Computed values

Q: What does DFT-r2SCAN give for Cu$_{2}$SbSe$_{4}$ [No. 111]?
A: The Fermi-level density of states g(E$_{F}$) in the presence of SOC is 0.84 per eV per atom.